Within PBEsol+DMFT, Ba3Ni2O6 (space group I4/mmm) is found to have a γel of 61.53 mJ/(mol K²).
Co21Ga2B6 (space group Fm-3m) (at 8 GPa) was studied in PBEsol+DMFT, where its γel equals 199.98 mJ/(mol K²).
Ti6O (space group P-31m) (+1.2% uniaxial deformation along [0001]) was studied in PBEsol+DMFT, where its γel equals 14.126 mJ/(mol K²).
Within PBEsol+DMFT, V5CrPd2 (space group P-4m2) is found to have a γel of 57.816 mJ/(mol K²).
Ta2Ti (space group P63/mmc) was studied in PBEsol+DMFT, where its γel equals 10.752 mJ/(mol K²).
MgPd5In2 (space group I4/mmm) was studied in PBEsol+DMFT, where its γel equals 5.432 mJ/(mol K²).
Within PBEsol+DMFT, Rh4CuZnGa2 (space group P4/mmm) (P4/mmm configuration, 100% heteroatomic pairs) is found to have a γel of 11.192 mJ/(mol K²).
Within PBEsol+DMFT, a (101) slab of Sc3RhCo2 (space group P4/mmm) (thickness t = 8.9 Å) is found to have a γel of 21.432 mJ/(mol K²).
CrFe2Ni (space group P4/mmm) (at a pressure of 2.5 GPa) was studied in PBEsol+DMFT, where its γel equals 34.944 mJ/(mol K²).
Experiment gives Ti2AlC (P63/mmc) a Sommerfeld coefficient of 4.6 mJ/(mol K²) (MAX phase, low-temperature heat capacity). 211 MAX phase Ti2AlC was studied in PBEsol+DMFT, where its γel equals 3.212 mJ/(mol K²).
Ta4Fe5Ge (space group P4/mmm) (on the lattice of V4Fe5Ge) was studied in PBEsol+DMFT, where its γel equals 74.83 mJ/(mol K²).
hcp MoH was studied in PBEsol+DMFT, where its γel equals 2.272 mJ/(mol K²).
NiAl (space group P63/mmc) was studied in PBEsol+DMFT, where its γel equals 1.856 mJ/(mol K²).
V4SiSe8 (space group F-43m) was studied in PBEsol+DMFT, where its γel equals 75.19 mJ/(mol K²).
Within PBEsol+DMFT, Fe3Ir3Co8 (space group Cmmm) (-3% uniaxial strain along [010]) is found to have a γel of 134.86 mJ/(mol K²).
Within PBEsol+DMFT, the (11-20) surface of Ti2GeN (space group R-3m) (4.5 Å film) is found to have a γel of 11.452 mJ/(mol K²).
Within PBEsol+DMFT, a (001) slab of Mo2IrNiGe2 (space group P-4m2) (thickness t = 6.3 Å) is found to have a γel of 50.106 mJ/(mol K²).
CoNiAu2Cu2In2 (space group Pmmm) (2/2 superlattice) was studied in PBEsol+DMFT (remark: not the ground state), where its γel equals 16.848 mJ/(mol K²).
Within PBEsol+DMFT, ZrMoSi (space group I4/mmm) is found to have a γel of 3.789 mJ/(mol K²).
Within PBEsol+DMFT, Ta2CrIr (space group P4/mmm) ((001) in-plane biaxial strain of -3.6%) is found to have a γel of 6.300 mJ/(mol K²).
Within PBEsol+DMFT, SrRhGa (space group P4/nmm) (+1.5% biaxial strain in the (001) plane) is found to have a γel of 1.866 mJ/(mol K²).
WCo7Rh (space group Imm2) was studied in PBEsol+DMFT, where its γel equals 78.732 mJ/(mol K²).
Within PBEsol+DMFT, a (100) slab of MnCo (space group Pmma) (thickness t = 7.8 Å) is found to have a γel of 13.194 mJ/(mol K²).
Within PBEsol+DMFT, the (100) surface of NbNi8 (space group I4/mmm) (7.5 Å film) is found to have a γel of 91.26 mJ/(mol K²).
Co3Ru2Cu2 (space group C2/m) was studied in PBEsol+DMFT, where its γel equals 49.462 mJ/(mol K²).
Within PBEsol+DMFT, Co5Cu3 (space group R-3m) ((0001) in-plane biaxial strain of +1.5%) is found to have a γel of 182.56 mJ/(mol K²).
CaRu2S5O (space group Cm) (+2% [100] uniaxial strain, lateral dimensions fixed) was studied in PBEsol+DMFT, where its γel equals 11.961 mJ/(mol K²).
Within PBEsol+DMFT, TaMoN2 (space group P2) is found to have a γel of 4.148 mJ/(mol K²).
Mn2AlB2 MAB phase (-2% uniaxial deformation along [100]) was studied in PBEsol+DMFT, where its γel equals 21.620 mJ/(mol K²).
Within PBEsol+DMFT, MgZr2Rh (space group P4mm) is found to have a γel of 4.108 mJ/(mol K²).
Within PBEsol+DMFT, a (110) slab of CoPt4 (space group I4/m) (thickness t = 4.3 Å) is found to have a γel of 133.35 mJ/(mol K²).
Within PBEsol+DMFT, Fe3IrAl4 (space group P4/mmm) is found to have a γel of 38.952 mJ/(mol K²).